crystal & space group & method & result \\
\hline
PtSnTe & Pca21 & r²SCAN & energy of formation -0.56 eV/atom \\
monoclinic HfWV2C4 & C2/m & r²SCAN & elastic Debye temperature 660.8 K \\
trigonal NiVBr6 & P-31m & r²SCAN+U+rVV10 & volume 27.1 Å³/atom \\
tetragonal ordered Ba0.5Sr0.5F2 & I41/amd & r²SCAN with spin–orbit coupling & valence spin splitting 0.00 meV; valence spin splitting coefficient α 0.00 eV Å; conduction spin splitting 0.00 meV; conduction spin splitting coefficient α 0.00 eV Å \\